Calculated properties

Formula & Space group & Theory & Result \\
\hline
MnCm$_6$Si$_2$S$_{14}$ & P3, No. 143 & DFT-r2SCAN & nearest neighbours (Si–S) 2.09 Å; nearest neighbours (Mn–S) 2.56 Å; nearest neighbours (Cm–S) 2.79 Å \\
Ga3 Mg1 Rh4 Y2 & P$\bar{4}$m2, No. 115 & DFT-r2SCAN & nearest neighbours (Rh–Ga) 2.42 Å; nearest neighbours (Mg–Rh) 2.54 Å; nearest neighbours (Y–Ga) 3.16 Å \\
Ir1 Li3 Na2 O6 & C2/m, No. 12 & DFT-r2SCAN & nearest neighbours (Ir–O) 1.90 Å; nearest neighbours (Li–O) 2.01 Å; nearest neighbours (Na–O) 2.28 Å \\
Ca2NpO4 & Pbam & DFT-r2SCAN & nearest neighbours (Np–O) 2.20 Å; nearest neighbours (Ca–O) 2.31 Å \\
Ca1 Pd1 Sr2 & Pnma, No. 62 & DFT-r2SCAN & nearest neighbours (Ca–Pd) 2.90 Å; nearest neighbours (Sr–Pd) 3.19 Å \\
Cr1 F6 Li1 Sn1 & P312, No. 149 & r²SCAN+U & nearest neighbours (Cr–F) 1.92 Å; nearest neighbours (Li–F) 2.02 Å; nearest neighbours (Sn–F) 2.41 Å \\
Al3 Bi3 Y10 & P$\bar{6}$2m, No. 189 & DFT-r2SCAN & nearest neighbours (Y–Al) 3.07 Å; nearest neighbours (Y–Bi) 3.09 Å; nearest neighbours (Y–Y) 3.13 Å \\
H2 I1 Li1 Se1 & Pmma, No. 51 & r²SCAN+rVV10 & nearest neighbours (H–Se) 1.48 Å; nearest neighbours (Li–Se) 2.74 Å; nearest neighbours (H–I) 2.77 Å \\